First-principles data

DFT (r2SCAN) run on SmCu₂Al in Pnma, No. 62 finished: unit cell volume (Z = 4) = 285.8 Å³
DFT (PBEsol) run on SrTiNi2Sb2 in R3m finished: conventional cell volume (hexagonal axes) = 372.8 Å³, number of formula units Z = 3, volume per atom = 20.71 Å³